First-principles data

At the r2SCAN level, Pb4CdSTe4 [R3m] shows a unit-cell volume (hexagonal axes, 30 atoms) of 950.2 Å³ and a volume per atom of 31.67 Å³. At the r2SCAN level, Mg3MoP4 [Pmn21, orthorhombic] shows a unit-cell volume of 379.1 Å³ and a number of formula units Z of 2. At the r2SCAN+rVV10 level, CaAuSi2 [P63/mmc] shows a volume of the unit cell (8 atoms) of 160.9 Å³ and a volume per atom of 20.12 Å³. According to r2SCAN, magnesium selenide [P42/mmc, tetragonal] has a unit cell volume of 102.8 Å³ and a number of formula units Z of 2. At the r2SCAN level, Rb2Al3 [I4/mmm] shows a cell volume of 647.0 Å³ and a number of formula units Z of 4. At the PET-MAD-S 1.6 (machine-learned potential) level, thortveitite-type cadmium pyroarsenate shows a cell volume of 302.0 Å³, a number of atoms in the cell of 22 and a volume per atom of 13.73 Å³. According to r2SCAN+rVV10, NbRhP [Pnma, orthorhombic] has a volume of the conventional unit cell of 169.0 Å³, a number of atoms in the cell of 12 and a volume per atom of 14.08 Å³. According to r2SCAN+rVV10, RbBiSe2 [P63/mmc] has a unit-cell volume (8 atoms) of 253.4 Å³ and a volume per atom of 31.68 Å³.